DFT results

formula, symmetry, system, method, remark, result
rhombohedral Mg2ZnMoO6, #146, electrons, r2SCAN+SOC, -, Seebeck coefficient at 300 K (doping 1e+18 per cm³) -756 μV/K; Seebeck coefficient at 300 K (doping 1e+19 per cm³) -558 μV/K; Seebeck coefficient at 300 K (doping 1e+20 per cm³) -362 μV/K; Seebeck coefficient at 300 K (doping 1e+21 per cm³) -178 μV/K
cubic zirconium(IV) oxide, #225, holes, HSE06+SOC, -, Seebeck coefficient at 300 K (doping 1e+18 per cm³) 623 μV/K; Seebeck coefficient at 300 K (doping 1e+19 per cm³) 425 μV/K; Seebeck coefficient at 300 K (doping 1e+20 per cm³) 233 μV/K; Seebeck coefficient at 300 K (doping 1e+21 per cm³) 82 μV/K
monoclinic scandium dioxide, #12, holes, r2SCAN+SOC, -, Seebeck coefficient at 300 K (doping 1e+18 per cm³) 721 μV/K; Seebeck coefficient at 300 K (doping 1e+19 per cm³) 522 μV/K; Seebeck coefficient at 300 K (doping 1e+20 per cm³) 326 μV/K; Seebeck coefficient at 300 K (doping 1e+21 per cm³) 143 μV/K
ε-indium(II) selenide, #187, holes, r2SCAN+SOC, "The undoped crystal's own electrons and holes change the coefficient by 10 μV/K or more up to 10¹⁸ per cm³ at 900 K, and the second set's often at heavier doping and lower temperature too. Those values hang on the gap, and on giving electrons and holes the same relaxation time. r2SCAN usually makes a gap too narrow. HSE06 gives these bands a gap of 1.13 eV", Seebeck coefficient at 300 K (doping 1e+18 per cm³) 418 μV/K; Seebeck coefficient at 300 K (doping 1e+19 per cm³) 228 μV/K; Seebeck coefficient at 300 K (doping 1e+20 per cm³) 79 μV/K